DFT results

r²SCAN predicts that Ti_{In} in Al3InPAs3 (R3m, no. 160) (1 in every 4 substituted) has a lattice constant a of 4.040 Å, a lattice constant c of 39.71 Å, a mean distance from the doped site to its 4 nearest neighbours of 2.454 Å and a change in volume per atom of -0.791 %.